Computed values

[DFT (r2SCAN)] PbHfO2S (space group P4/mmm, no. 123): conventional cell volume (Z = 1) = 86.47 Å³
[HSE06+D3] GeSb2Se5 (space group P21/m): unit-cell volume (16 atoms) = 422.9 Å³
[hybrid DFT (HSE06)] Ag2CdSiS3Te (space group Cm): unit cell volume (16 atoms) = 392.3 Å³
[PET-OMat-S (machine-learned potential)] tungsten disilicide (WSi2) (space group Pnma, no. 62): cell volume = 171.9 Å³, number of formula units Z = 4
[r2SCAN+rVV10] K2Li(BF4)3 (space group P-3c1): conventional cell volume (Z = 2) = 478.8 Å³, volume per atom = 13.30 Å³
[DFT-PBEsol] In3S4 (space group P-43m): unit cell volume (Z = 1) = 188.8 Å³, volume per atom = 26.98 Å³
[r2SCAN-L] ordered Sr0.5Ca0.5Br (space group R-3m, no. 166): unit-cell volume (hexagonal axes) = 472.7 Å³, number of atoms in the cell = 12
[DFT (LDA)] MgPd (space group Pnma, no. 62): unit cell volume (8 atoms) = 122.8 Å³
[optPBE-vdW] CdZnAl3InO8 (space group Cm, no. 8): unit cell volume = 316.9 Å³, number of formula units Z = 2
[DFT-PBE] Ho2Fe5SiC2 (space group P4/mbm, no. 127): cell volume V = 229.6 Å³, number of atoms in the cell = 20
[r2SCAN+D3(BJ)] TiTa2S2Se4 (space group P3m1, no. 156): unit cell volume = 195.9 Å³, number of atoms in the cell = 9, volume per atom = 21.77 Å³
[MACE-MPA-0 (machine-learned potential)] B4SbAs3 (space group P-43m, no. 215): volume of the conventional unit cell (Z = 1) = 118.9 Å³, volume per atom = 14.86 Å³
[DFT-PBE] Zr2Ti2Si3Ge (space group Pm, no. 6): cell volume V = 134.0 Å³, number of formula units Z = 1
[PET-OMat-S (machine-learned potential)] InGa3P2Sb2 (space group P-4m2): cell volume = 213.4 Å³, number of formula units Z = 1
[DFT (r2SCAN)] sodium magnesium fluoride (NaMgF3) (space group Pnma, no. 62): cell volume = 222.4 Å³, number of formula units Z = 4
[DFT-PBEsol] ScTiRh4Ge4 (space group Cmmm, no. 65): conventional cell volume (Z = 2) = 319.8 Å³, volume per atom = 15.99 Å³
[HSE03+SOC] In2Al2PSbAs2 (space group Pm): conventional cell volume = 211.2 Å³, number of atoms in the cell = 8, volume per atom = 26.40 Å³
[hybrid DFT (HSE06)] ordered In0.25Al0.75Sb (space group R3m, no. 160): unit cell volume (hexagonal axes, 24 atoms) = 737.1 Å³
[MACE-MPA-0 (machine-learned potential)] ZrTiN2H2 (space group P4mm, no. 99): cell volume V = 62.95 Å³, number of formula units Z = 1
[GFN1-xTB (tight binding)] TlGa3AlP5 (space group R3m): unit cell volume (hexagonal axes) = 715.8 Å³, number of formula units Z = 3
[SevenNet-0 (machine-learned potential)] Ru2SiGe (space group P21): unit-cell volume = 112.6 Å³, number of formula units Z = 2
[DFT (r2SCAN)] LuPd2Au (space group I4/mmm): volume of the conventional unit cell = 139.4 Å³, number of formula units Z = 2
[hybrid DFT (HSE06)] Mg2Ge3 (space group C2/m, no. 12): cell volume V (Z = 2) = 193.9 Å³, volume per atom = 19.39 Å³
[PET-MAD-S 1.6 (machine-learned potential)] KAuH2 (space group R-3m, no. 166) (remark: doubtful: it relaxed to a cell whose proportions differ from the given one's by over 8%): volume of the conventional unit cell (hexagonal axes, Z = 3) = 253.5 Å³, volume per atom = 21.13 Å³
[PET-OMat-S (machine-learned potential)] hexagonal lithium antimonide: unit cell volume (8 atoms) = 158.5 Å³
[rVV10] tin(II) iodide (SnI2) (space group R-3m, no. 166): cell volume V (hexagonal axes, 9 atoms) = 374.8 Å³
[DFT-PBEsol] Ti3Ge (space group Pm-3n, no. 223): unit-cell volume = 123.9 Å³, number of formula units Z = 2
[DFT (LDA)] Ti4CoNi3Si4 (space group Pm, no. 6): unit cell volume (12 atoms) = 148.5 Å³, volume per atom = 12.38 Å³
[SevenNet-0 (machine-learned potential)] Cs5RbI6 (space group P-3m1, no. 164): conventional cell volume (12 atoms) = 700.4 Å³
[r2SCAN+U] Ni2MnO2(BO3) (space group P21/m, no. 11): cell volume = 169.7 Å³, number of atoms in the cell = 18
[DFT (r2SCAN)] Ca4AsPF2 (space group Pmm2, no. 25): cell volume (Z = 1) = 173.9 Å³
[r2SCAN+rVV10] ZrVGe (space group I4/mmm): unit cell volume = 201.0 Å³, number of atoms in the cell = 12, volume per atom = 16.75 Å³